## AuCu3-type YIn3
PET-OMAD-S (machine-learned potential) results
cell volume (4 atoms): 95.01 Å³
volume per atom: 23.75 Å³